Computed values

formula, system, theory, cubic force at classical thermal amplitudes (% of harmonic), four-phonon scattering as a percentage of all scattering of heat-carrying phonons, percent of lattice heat conduction due to interband phonon tunneling
double perovskite Ca2NiO6W, at 600 K, r2SCAN+U, 22, 12, 25